crystal; symmetry; system; theory; remark; result
lithium thallium mercury chloride (LiTl₂HgCl₅); No. 36; -; r2SCAN+rVV10; -; "zz component of the Li electric-field-gradient tensor in its principal axis system 0.077 ×10²¹ V/m²; absolute value of the nuclear quadrupole coupling constant of lithium 0.075 MHz; max. NQR freq. (Li) 0.038 MHz"
Sc₂TeS₂; No. 71; interstitial hydrogen atom, defect formation energy minimized over growth conditions; r2SCAN+rVV10 with HSE06 band edges; -; formation energy for EF in the middle of the band gap 1.21 eV
C₁₄H₈Br₂F₂O₂; No. 14; -; r2SCAN+rVV10; -; "hole effective mass along the a axis 7.2 m_e; effective mass of holes along c* 16 m_e; b-axis hole effective mass 33 m_e"
strontium platinum rhodium oxide (Sr₂PtRhO₆); No. 12; -; DFT (r2SCAN); -; E_form -1.74 eV atom⁻¹
BaCu₂(PO₄)₂·H₂O; No. 19; -; DFT (r2SCAN); -; "E_above_hull 0.0 meV/atom; cohesive energy 4.91 eV atom⁻¹; volumetric mass density 4.26 g cm⁻³"
scandium aluminum silicide (Sc₆AlSi₂); No. 71; -; DFT (r2SCAN); -; magnetic moment 0.00 μ_B/atom
Ti2WCu; P4/mmm; -; DFT (r2SCAN); -; E_form -0.06 eV atom⁻¹
lithium niobium iron oxide (Li₄NbFe₃O₁₂); No. 3; neutral lithium on the iron site (site 3 of 3), 40-atom host supercell; HISS; "not the ground state; doubtful"; calculated largest spacing between adjacent energy levels near the Fermi level 1.627 eV